DFT results

PBE+D3(BJ)+U predicts that tetragonal RbMg2AsS [I-4m2] has a volume of the unit cell of 298.8 Å³, a number of formula units Z of 2 and a volume per atom of 29.88 Å³.
hybrid DFT (HSE06) predicts that trigonal Ba3SrTaNbS9 [P3m1] has a volume of the unit cell (15 atoms) of 409.6 Å³.
PET-OMat-S (machine-learned potential) gives rhombohedral GaAlP2 [R3m] a volume of the unit cell (hexagonal axes) of 500.8 Å³, a number of formula units Z of 6 and a volume per atom of 20.87 Å³.
MACE-MPA-0 (machine-learned potential) predicts that rhombohedral AlInO3 [R3c] has a volume of the unit cell (hexagonal axes) of 316.6 Å³, a number of atoms in the cell of 30 and a volume per atom of 10.55 Å³.